First-principles data

Q: What does r2SCAN meta-GGA give for LaZn4 (Cmcm)?
A: The formation energy relative to the convex hull is 0.0 meV/atom, the crystal binding energy relative to isolated atoms is 2.34 eV per atom, the Fermi-level density of states is 0.52 per eV per atom, the γ_band is 6.10 mJ/(mol K²) and the mass density is 6.87 g/cm^3.

Task: estimate the r2SCAN meta-GGA result for HfZrZn2 (Fm-3m).
Answer: formation energy relative to the convex hull 19 meV/atom, crystal binding energy relative to isolated atoms 4.03 eV per atom, Fermi-level density of states 0.18 per eV per atom, γ_band 1.72 mJ/(mol K²), mass density 9.24 g/cm^3 and formation energy E_f calculated with spin–orbit coupling (SOC) -0.278 eV per atom

Q: What does r2SCAN meta-GGA give for Ca6MgIn (I4/mmm)?
A: The formation energy relative to the convex hull is 41 meV/atom, the crystal binding energy relative to isolated atoms is 2.25 eV per atom, the Fermi-level density of states is 0.77 per eV per atom, the γ_band is 14.64 mJ/(mol K²) and the mass density is 2.18 g/cm^3.

Task: estimate the r2SCAN meta-GGA result for Ti2Cu2Au (P4/mbm).
Answer: formation energy relative to the convex hull 81 meV/atom, crystal binding energy relative to isolated atoms 4.30 eV per atom, Fermi-level density of states 0.96 per eV per atom, γ_band 11.35 mJ/(mol K²), mass density 9.46 g/cm^3 and formation energy E_f calculated with spin–orbit coupling (SOC) -0.204 eV per atom

Q: What does r2SCAN meta-GGA give for Fe2MnAl (Immm)?
A: The formation energy relative to the convex hull is 75 meV/atom, the crystal binding energy relative to isolated atoms is 4.15 eV per atom, the Fermi-level density of states is 0.59 per eV per atom, the γ_band is 5.60 mJ/(mol K²) and the mass density is 6.37 g/cm^3.

Q: What does r2SCAN meta-GGA give for Mg2CuAu4 (I4/mmm)?
A: The formation energy relative to the convex hull is 67 meV/atom, the crystal binding energy relative to isolated atoms is 3.34 eV per atom, the Fermi-level density of states is 0.27 per eV per atom, the γ_band is 4.48 mJ/(mol K²), the mass density is 12.07 g/cm^3 and the formation energy E_f calculated with spin–orbit coupling (SOC) is -0.351 eV per atom.

Q: What does r2SCAN meta-GGA give for Dy4Ir7Ge6 (Im-3m) (remark: 4f levels left out)?
A: The formation energy relative to the convex hull is 0.0 meV/atom, the Fermi-level density of states is 0.30 per eV per atom, the γ_band is 11.9 mJ/(mol K²), the mass density is 13.89 g/cm^3 and the formation energy E_f calculated with spin–orbit coupling (SOC) is -0.955 eV per atom.

Q: What does r2SCAN meta-GGA give for Th8HfS17 (C2/m)?
A: The formation energy relative to the convex hull is 23 meV/atom, the crystal binding energy relative to isolated atoms is 6.25 eV per atom, the Fermi-level density of states is 0.26 per eV per atom, the γ_band is 15.9 mJ/(mol K²), the mass density is 6.79 g/cm^3 and the formation energy E_f calculated with spin–orbit coupling (SOC) is -2.239 eV per atom.